Simulation summary

[DFT (r2SCAN)] SrIrIn6 [Pmma, orthorhombic]: Vzz at the Sr nucleus = 2.57 ×10²¹ V/m², ηQ(Sr) = 0.11, magnitude of CQ(Sr) = 19.0 MHz, maximum strontium nuclear quadrupole resonance (NQR) frequency = 3.16 MHz